First-principles data

[PET-OMat-S (machine-learned potential)] AlBP2 (P-4m2), -0.75% (110) biaxial strain: frequency of the lowest Γ-point optical mode (negative values denote imaginary frequencies) = 199.9 1/cm
[DFT-PBE] θ-Al2O3 (C2/m) (remark: doubtful: it includes the strain energy of another functional's geometry): formation energy from the elements = -2.99 eV per atom [measured: Al2O3 (phase not stated): formation enthalpy -399 kcal/mol]
[r²SCAN+rVV10] Sc5Li4Po6Te4 (P-3m1): formation energy from the elements = -1.16 eV per atom
[r²SCAN+rVV10] Be4YKN4 (P4/nbm): mass density = 3.15 g/cm^3, decomposition energy (negative if stable) = 7 meV atom⁻¹, atomization energy per atom = 5.25 eV per atom